InNbF3 (space group Pm-3m)
functional: vdW-DF3-opt1
V/N: 16 Å³/atom

C14H11BrClNO (space group P-1)
functional: r2SCAN+rVV10
absolute value of the nuclear quadrupole coupling constant of nitrogen: 3.83 MHz
max. NQR freq. (N): 2.92 MHz
V_zz(Br): 75.9 ×10²¹ V/m²
EFG asymmetry parameter η at the Br site: 0.13
absolute value of the nuclear quadrupole coupling constant of bromine: 566 MHz
max. NQR freq. (Br): 284 MHz

Ta2Hf (space group P63/mmc)
functional: r2SCAN meta-GGA
mean Hf Bader volume: 16.4 Å^3
mean Ta Bader volume: 21.3 Å^3

CuLaMgP2 (space group P3m1), -2.4% biaxial strain in the (11-20) plane, other dimensions held
functional: DFT (PBEsol)
computed minimum vertical band gap: 1.060 eV

CeLaK2S4 (space group P2/m)
functional: r2SCAN+rVV10
conduction-band effective mass normal to the (001) plane: 2.7 m_0
electron effective mass along the b axis: 3.2 m_0
electron m* (∥ a): 5.0 m_0

Al2CuAgO4 (space group P-6m2), p-type conduction
functional: r2SCAN with spin–orbit coupling
remark: The undoped crystal's own electrons and holes change the coefficient by 10 μV/K or more up to 10¹⁸ per cm³ at 900 K, and the second set's often at heavier doping and lower temperature too. Those values hang on the gap, and on giving electrons and holes the same relaxation time. r2SCAN usually makes a gap too narrow. HSE06 gives these bands a gap of 2.34 eV
maximum power factor divided by relaxation time at 300 K: 39 ×10¹⁰ W/(m K² s)
maximum power factor divided by relaxation time at 600 K: 52 ×10¹⁰ W/(m K² s)
maximum power factor divided by relaxation time at 900 K: 60 ×10¹⁰ W/(m K² s)

stannite CuZn2InS4 (space group I-42m), N on S's site
functional: r2SCAN with HSE06 band edges
remark: further charges may be stable
(0/-) charge transition level above the VBM: 0.59 eV
(0/-) charge transition level below the CBM: 1.45 eV

PtMg3Sr (space group P21/m)
functional: r2SCAN meta-GGA
real relative permittivity (n² − k²) at 633 nm: -12
imaginary part of the dielectric function at 633 nm: 11

FePrGe3 (space group I4mm)
functional: r2SCAN meta-GGA
avg. on-site spring constant k of Pr: 94 N/m
avg. on-site spring constant k of Fe: 205 N/m
avg. on-site spring constant k of Ge: 107 N/m

Ga16PdSr7Te16Se16 (10-1) surface (space group C2)
functional: r2SCAN meta-GGA
surface energy γ: 0.4 J m⁻²

a-O0.625Al0.25Si0.125, N(i) defect, mean over sites
functional: HSE06 hybrid DFT
remark: this method failed its lab check; a learned potential made the glass; HSE06 spreads holes too much in silica
(0/2-) charge transition level above the VBM: 3.17 eV
(0/2-) charge transition level below the CBM: 2.56 eV

NiCo3Al2 (space group P4/mmm)
functional: r2SCAN-L
near-Fermi-level density of states (DOS, window half-width ≈ 0.4 eV): 0.750 states/eV per atom
spin polarization P close to the Fermi level: -50.11 %
largest local magnetic moment (spin contribution): 1.074 μ_B

InCa2O3Cl (space group P4/nmm)
functional: r2SCAN meta-GGA
computed band gap E_g: 3.0 eV

Heusler MnCo2Si (space group Fm-3m), +4.5% biaxial strain in the (110) plane, other dimensions held
functional: v2-sregTM
net magnetization: 1.3 μB/atom
expt.: unstrained MnCo2Si (full-Heusler, Fm-3m): saturation moment per atom 1.27 μB (bulk)

GaAl7N8 (space group Cm), electrons
functional: HSE06 with spin–orbit coupling
thermoelectric power (TEP) at 300 K with doping of 1e+18 per cubic centimetre: -338 μV/K
thermoelectric power (TEP) at 300 K with doping of 1e+19 per cubic centimetre: -156 μV/K
thermoelectric power (TEP) at 300 K with doping of 1e+20 per cubic centimetre: -43 μV/K

VMn (space group Pm-3m)
functional: r2SCAN meta-GGA
V root mean square displacement (1D RMSD) at 0 K: 0.039 Å
Mn root mean square displacement (1D RMSD) at 0 K: 0.040 Å

TlNa2PBr6 (space group R-3)
functional: HSE06 hybrid DFT
computed minimum vertical band gap: 2.643 eV

Rh2MnNa2S6 (space group C2/m)
functional: HSE06 hybrid DFT
computed smallest direct gap: 1.53 eV

amorphous Be0.6P0.4O1.6 on SiGe3
functional: dielectric-dependent PBE0
remark: a learned potential made the glass; this method failed its lab check
computed dielectric film band gap (E_g): 9.491 eV

MnRu3Ga4 (space group P4/mmm)
functional: HSE06 hybrid DFT
remark: doubtful
V/N: 14 Å³/atom

Zn9Au2Y (space group I41/amd)
functional: r2SCAN meta-GGA
volume-normalised absorption cross-section of a small spherical particle in water over 400–700 nm: 11 μm²/μm³
volume-normalised absorption cross-section of a small spherical particle in water over 700–1350 nm: 3.6 μm²/μm³

amorphous Sn56Si30In14 oxide
functional: r2SCAN+rVV10
remark: a learned potential made the glass
mean Z*_In: 3.27 e
mean Z*_O: -1.92 e
mean Z*_Si: 3.35 e
mean Z*_Sn: 3.98 e

AgK3O2 (space group Ibam)
functional: HSE06 hybrid DFT
computed minimum vertical band gap: 3.107 eV

AlGa6Ag2 (space group R3)
functional: r2SCAN meta-GGA
unscreened intraband plasma energy: 7.14 eV
lowest bare plasma energy over all polarisations: 7.07 eV
first (lowest) plasmon energy: 13.01 eV
plasmonic quality factor −ε_1/ε_2 at 633 nm: 1.3
solar absorptance α_s (opaque): 16 %
T_vis of a 10 nm film: 11 %